{"formula": "LaScRh2Ga2", "sg": "P-3m1", "case": "(10-10) surface plane, terminated by a half-occupied layer of LaSc, with RhGa beneath", "xc": "DFT-r2SCAN", "isotropic surface stress f (tensile positive) [N/m]": 1.2}
{"formula": "FeCo2Al3", "sg": "P4/mmm", "case": "(103) surface plane, FeCo2Al3-terminated, with FeCo2Al3 beneath", "xc": "DFT-r2SCAN", "isotropic surface stress f (tensile positive) [N/m]": 1.7}
{"formula": "cubic Zn3N2", "case": "(100) surface plane, terminated by a half-occupied layer of Zn, with a half-occupied layer of N, a half-occupied layer of N, a half-occupied layer of N, a half-occupied layer of Zn and 2 Zn beneath", "xc": "DFT-r2SCAN", "isotropic surface stress f (tensile positive) [N/m]": -0.8}
{"formula": "ZrP2S6", "sg": "P4_2/m", "case": "(100) surface plane, P-terminated, with 2 S beneath", "xc": "DFT-r2SCAN", "isotropic surface stress f (tensile positive) [N/m]": 0.1}
{"formula": "LaRu2As2", "sg": "I4/mmm", "case": "(101) surface plane, As-terminated, with Ru beneath", "xc": "DFT-r2SCAN", "isotropic surface stress f (tensile positive) [N/m]": 1.9}
{"formula": "Pd2Se", "sg": "C2/c", "case": "(010) surface plane, Se-terminated, with 2 Pd beneath", "xc": "DFT-r2SCAN", "isotropic surface stress f (tensile positive) [N/m]": 3.1}
{"formula": "Cu2HgSnSe4", "sg": "Pmn21", "case": "(010) surface, ending in 2 Se over 2 Cu", "xc": "r2SCAN+rVV10", "isotropic surface stress f (tensile positive) [N/m]": 0.1}
{"formula": "Gd5Ru2", "sg": "C2/c", "case": "(100) surface, ending in Gd over Ru", "xc": "DFT-r2SCAN", "isotropic surface stress f (tensile positive) [N/m]": 1.2}
{"formula": "CaPtO3", "sg": "Cmcm", "case": "(100) surface plane, CaPtO3-terminated, with CaPtO3 beneath", "xc": "DFT-r2SCAN", "isotropic surface stress f (tensile positive) [N/m]": -0.2}
{"formula": "Pr2AuP3", "sg": "Pnma", "case": "(001) surface plane, Pr-terminated, with 2 P beneath", "xc": "DFT-r2SCAN", "isotropic surface stress f (tensile positive) [N/m]": -0.4}
{"formula": "YMgCu2", "sg": "P6_3/mmc", "case": "(10-10) surface plane, terminated by a half-occupied layer of Mg, with YCu2 beneath", "xc": "DFT-r2SCAN", "isotropic surface stress f (tensile positive) [N/m]": 1.1}
{"formula": "Ta2VO6", "sg": "P4_2/mnm", "case": "(001) surface plane, terminated by a half-occupied layer of VO2, with TaO2 beneath", "xc": "r2SCAN+U", "isotropic surface stress f (tensile positive) [N/m]": -1.4}
{"formula": "Bi2S3", "sg": "C2/m", "case": "(100) surface plane, S-terminated, with S and Bi beneath", "xc": "r2SCAN+rVV10", "isotropic surface stress f (tensile positive) [N/m]": 0.4}
{"formula": "Rb2AgVS4", "sg": "Fddd", "case": "(001) surface plane, Rb-terminated, with 2 S beneath", "xc": "r2SCAN+rVV10", "isotropic surface stress f (tensile positive) [N/m]": 0.2}
{"formula": "V2WO6", "sg": "P4_2/mnm", "case": "(001) surface plane, VO2-terminated, with WO2 beneath", "xc": "r2SCAN+U", "isotropic surface stress f (tensile positive) [N/m]": 0.1}
{"formula": "D022 VPd3", "case": "(112) surface plane, VPd3-terminated, with VPd3 beneath", "xc": "DFT-r2SCAN", "isotropic surface stress f (tensile positive) [N/m]": 1.3}